Simulation summary

Crystal, Space group, Method, Unit-cell volume [Å³], Number of formula units Z
RbGaO2, I-42d, r2SCAN meta-GGA, 259.7, 4